| compound | symmetry | case | theory | remark | magnetic moment [μ_B/atom] |
|---|---|---|---|---|---|
| GaNi$_9$Sc$_2$ | P4/mmm, #123 | -2.4% equibiaxial strain in (001) | DFT-HSE06 | doubtful: the cells may be in different spin or electronic states, so their differences needn't come from the stated change | 0.23 |
| RhLa$_5$Te$_4$ | P6$_3$/mmc, #194 | - | r2SCAN+rVV10 | - | 0.00 |
| Cu$_5$Ni$_4$Co | C2/m, #12 | - | WC | - | 0.33 |
| Sc3MgO | Cm | - | DFT-r2SCAN | - | 0.19 |